Calculated properties

aluminum antimonate in Cmcm was studied in DFT-PBEsol, where its volume of the conventional unit cell (24 atoms) equals 277.3 Å³ and its volume per atom equals 11.55 Å³. Cu2CaS2 in P-3m1 was studied in rev-vdW-DF2, where its cell volume equals 85.87 Å³, its number of formula units Z equals 1 and its volume per atom equals 17.17 Å³. AlGaIn2N4 in P3m1 was studied in PET-MAD-S 1.6 (machine-learned potential), where its unit cell volume equals 105.4 Å³ and its number of atoms in the cell equals 8. Within DFT-r2SCAN, Ir4NbMg3 in P4/mmm is found to have a cell volume of 120.2 Å³, a number of formula units Z of 1 and a volume per atom of 15.02 Å³. MnNb8 in C2/m was studied in DFT-r2SCAN, where its cell volume V equals 315.5 Å³ and its number of formula units Z equals 2. RhAlF6 in R-3 was studied in DFT-r2SCAN, where its unit cell volume (hexagonal axes) equals 266.6 Å³ and its number of formula units Z equals 3. LuNbN2F2 in P-4m2 was studied in DFT-PBE, where its volume of the unit cell (Z = 1) equals 72.67 Å³. Within GFN1-xTB (tight binding), B8 beryllium telluride is found to have a cell volume V (4 atoms) of 71.11 Å³ and a volume per atom of 17.78 Å³. Within DFT (LDA), AlSc2N3 in I4/mmm is found to have a unit cell volume (12 atoms) of 121.5 Å³. LuGa3Al2 in P-3m1 was studied in DFT-r2SCAN, where its unit cell volume equals 106.7 Å³ and its number of formula units Z equals 1. Within DFT-PBEsol, Ga2AgAsSe2 in F222 is found to have a cell volume (24 atoms) of 572.3 Å³. B5H11 in P21/c was studied in r2SCAN+rVV10, where its cell volume equals 545.9 Å³ and its number of atoms in the cell equals 64.